Computed values

| Compound | Symmetry | Method | Band gap of the r2SCAN starting point for G0W0 [eV] |
|---|---|---|---|
| AlTaO4 | C2/m, monoclinic | derived from DFT (r2SCAN) | 4.64 |